Simulation summary

[G0W0 from r2SCAN] CuBi [P21/c], start: r²SCAN: G0W0 quasiparticle weight at the Fermi level (r2SCAN starting point) = 0.73, G0W0 band narrowing at the Fermi level (r2SCAN starting point) = 4 %, G0W0 occupied bandwidth (r2SCAN starting point) = 13.73 eV
[MACE-MPA-0 (machine-learned potential)] TaLaBa2O6 [R-3, No. 148]: lowest optical-branch frequency at the BZ center (negative for an imaginary mode) = 26.86 cm^-1
[DFT-r2SCAN] SnGaRh4Mg2 [P4/mmm, No. 123]: ωp = 4.56 eV, rms electron group velocity at EF = 7.42 ×10⁵ m/s, ρ0 × λ = 21.3 ×10⁻¹⁶ Ω m², plasma frequency along the direction where it is lowest = 4.47 eV, max. plasma freq. = 4.60 eV, ρλ product along the best axis = 21.1 ×10⁻¹⁶ Ω m²
[DFT-r2SCAN] D019 Ti3Sn [P63/mmc], +2% biaxial strain in the (0001) plane: a = 6.009 angstrom, unit-cell edge length c = 4.693 angstrom, ρ = 5.936 g/cm³, average nearest-neighbor distance = 2.909 angstrom, minimum first-shell coordination distance d_min of Ti = 2.900 angstrom, distance from Ti to its farthest first-shell neighbor = 3.057 angstrom; vs experiment: unstrained Ti3Sn (D0_19, Ni3Sn type, P63/mmc): a = 5.916, c = 4.764 Å; unstrained Ti3Sn (P63/mmc): density = 6 g/cm³
[DFT-r2SCAN] CoTaSi [P2_1/m, No. 11]: real part of the dielectric constant at a wavelength of 633 nm = 6.2, imaginary part of the dielectric constant at a wavelength of 633 nm = 27
[DFT-r2SCAN] Ga3CrMg2 [Cmcm, No. 63]: net spin moment = 0.00 μ_B/atom
[r2SCAN+rVV10] In3(BF4)F2 [Cmcm]: intralayer electron effective mass = 0.56 mₑ, electron density-of-states effective mass = 1.7 mₑ, conduction-band effective DOS at room temperature = 5.4e+19 cm⁻³, energy separation between the two lowest conduction bands = 0.13 eV, hole effective mass = 0.99 mₑ, in-plane hole effective mass m*h,∥ = 0.71 mₑ
[r2SCAN+rVV10] Pd2AgF11 [Ibam, No. 72]: intralayer electron effective mass = 13 mₑ, electron density-of-states effective mass = 9.2 mₑ, conduction-band effective DOS at room temperature = 7e+20 cm⁻³, energy separation between the two lowest conduction bands = 0.00 eV, hole effective mass = 11 mₑ, in-plane hole effective mass m*h,∥ = 11 mₑ